Within DFT-r2SCAN, the (310) face of Os4Lu3Si13 (Pm-3n) is found to have a surface energy of 1.58 J/m2.
zinc-blende MgSe (F-43m) was studied in the study of doping limits (r2SCAN, against HSE06's band edges), where its n-type doping limit below the conduction-band bottom equals -0.75 eV and its p-type doping limit above the valence-band top equals 0.38 eV.
Within r2SCAN+rVV10, La6Se5S (C2/m) is found to have an interband ε2 (0.5 eV) of 36, an interband ε2 (0.75 eV) of 11, an interband ε2 (1 eV) of 5.0, an interband ε2 (1.25 eV) of 2.9, an interband ε2 (1.5 eV) of 2.5 and an interband ε2 (2 eV) of 2.1.
Within HSE06 with spin–orbit coupling, ZnTe/In0.625Al0.375As on AlP0.3125Sb0.6875(110) is found to have a hole barrier from the first layer into the second of 0.201 eV, a computed first layer's gap of 2.014 eV and a computed second layer's gap of 1.093 eV.
A lithium interstitial defect in Ge was studied in r2SCAN with HSE06 band edges, where its transition level above valence band (+1/0) equals 0.76 eV and its transition level below conduction band (+1/0) equals 0.00 eV. In the lab, Ge (Fd-3m) shows a defect level below the conduction band of 0.0093 eV (for Li, donor, interstitial, dilute limit).
Within DFT-r2SCAN, BiScO4 (P2/c) is found to have a net magnetic moment of 0.00 μB/atom.
Within PBEsol+DMFT, Mn2Li14O9 (P-3) (+3% biaxial strain in the (0001) plane, other dimensions held) is found to have a largest lasting moment of a d shell in the paramagnet of 4.777 μB and a largest instantaneous moment of a d shell of 4.800 μB.
Within DFT-r2SCAN, Sn2Mg4Sr (P4_2/mnm) is found to have a field gradient Vzz (Sr) of -0.59 ×10²¹ V/m², a field gradient's asymmetry (Sr) of 0.63, a quadrupole coupling size (Sr) of 4.31 MHz, a highest NQR line (Sr) of 0.696 MHz, a field gradient Vzz (Mg) of 0.70 ×10²¹ V/m² and a field gradient's asymmetry (Mg) of 0.46.
Within DFT-r2SCAN, TiTlAu2AgS4 (P-42m) is found to have a volume of 25.2 Å³/atom.
Within r2SCAN+U, OsCoAcO6 (P312) is found to have a formation energy of -1.97 eV/atom.
Within PBEsol+DMFT at 600 K, paramagnetic, Na2CaMoO4 (Pmn21) (double counting: following, bands: pbesol, kelvin: 600) is found to have a gap of the paramagnet by DMFT of 1.1 eV, a paramagnet's largest lasting local moment along one axis by DMFT of 1.81 μB and a largest instantaneous local moment along one axis by DMFT of 2.17 μB.
ordered TiGe0.5Si1.5 (C222_1) was studied in DFT-r2SCAN, where its zero point swelling equals 0.64 % of volume, its volume at 300 K equals 14.60 Å³/atom, its density at 300 K equals 4.79 g/cm³, its static bulk modulus equals 139 GPa, its bulk modulus at 0 K equals 136 GPa and its bulk modulus at 300 K equals 133 GPa.
Within DFT-r2SCAN, Ir3Rh (Pm-3m) is found to have a volume of 14.1 Å³/atom.
CoNa2GeO4 (Pmn2_1) was studied in r2SCAN+U, where its bulk over shear modulus equals 4.97, its longitudinal sound speed equals 5.18 km/s, its transverse sound speed equals 2.06 km/s, its mean sound speed equals 2.34 km/s, its Debye temperature equals 294 K and its minimum lattice thermal conductivity equals 0.92 W/(m K).
Within r2SCAN+rVV10, a Chevrel-phase Mo3Te4(10-11)/cubic LaB6(111) junction is found to have a work of separation of 0.685 J/m², a shortest distance across of 2.38 Å and a contact potential of 1.11 eV.
Al2SrSe2S2 (Cccm) (at 600 K) was studied in r2SCAN+rVV10, where its frequency below which heat is carried (50%) equals 45 cm-1 and its frequency below which heat is carried (90%) equals 164 cm-1.
Within PET-OMat-S (machine-learned potential), YZn3Al2 (Cmmm) is found to have a formation energy of -0.28 eV/atom.
Within DFT-r2SCAN, Cu4Hf2ScSi4 (Immm) is found to have an electrons per atom (filled shells, Si 3p) of 3.3 and a band centre from the Fermi level (filled shells, Si 3p) of -4.08 eV.
Within r2SCAN with HSE06 band edges, substitutional tin on the antimony site in BaSbO2Cl (Cmcm) (in the growth that favours it most) is found to have a formation energy with Fermi level at valence band top (charge +1) of 0.40 eV, a formation energy with Fermi level at valence band top (charge 0) of 1.18 eV and a formation energy with Fermi level at valence band top (charge -1) of 2.62 eV.
Zn4Au4MgLiBa2 (C2/m) was studied in DFT-PBEsol, where its lowest optical phonon at the zone centre (negative if imaginary) equals 36.69 cm⁻¹.
Within r2SCAN+U, delafossite CrAgO2 (at 600 K) is found to have a lattice thermal conductivity (a) of 24 W/(m K), a lattice thermal conductivity (b) of 24 W/(m K) and a lattice thermal conductivity (c) of 17 W/(m K).
Within r2SCAN+rVV10, C12H12CdN12 (P-1) is found to have a shear modulus of 6.4 GPa, a Young's modulus of 17.1 GPa, a Poisson ratio of 0.33, a density of 1.80 g/cm³, a hydrostatic bulk modulus of 10.6 GPa and a universal anisotropy index of 7.9.
A gallium-on-sulfur antisite in monoclinic Ga2S3 (Cc) (site 4a at 0.2 0.09 0.63) was studied in r2SCAN with HSE06 band edges (remark: further charges may be stable), where its transition level above valence band (+3/+1) equals 0.51 eV, its transition level below conduction band (+3/+1) equals 2.43 eV, its transition level above valence band (+1/0) equals 1.65 eV, its transition level below conduction band (+1/0) equals 1.29 eV, its transition level above valence band (0/-1) equals 2.02 eV and its transition level below conduction band (0/-1) equals 0.93 eV.
amorphous Si67Zr24B9 oxynitride with 16% N was studied in r2SCAN+rVV10 (remark: a learned potential made the glass), where its harmonic heat capacity (500 K) equals 0.801 J/(g K) and its harmonic heat capacity (600 K) equals 0.851 J/(g K).